Computed values

[HSE06 hybrid DFT] Ni9FeTi2 [P4/mmm]: cell volume V = 135.7 Å³, number of formula units Z = 1
[r2SCAN meta-GGA] Zn2Mg10Sr [Fmmm]: cell volume V (52 atoms) = 1187 Å³, volume per atom = 22.82 Å³